{"compound": "NiPtZn6", "space_group": "P4/mmm", "system": "1 + 1 superlattice", "method": "DFT (PBEsol)", "remark": "doubtful: two programs disagree under PBEsol", "refractive index at 193 nm": 0.990}
{"compound": "Li4CdN2", "space_group": "C2/m", "method": "DFT (PBEsol)", "remark": "doubtful: it relaxed to a cell whose proportions differ from the given one's by over 8%", "refractive index at 193 nm": 1.517, "k (193 nm)": 1.237, "n_avg (long-wavelength limit, mean over directions)": 2.617}